δ′-NbN (P63/mmc)
functional: DFT (PBEsol)
volume of the unit cell: 41.75 Å³
number of formula units Z: 2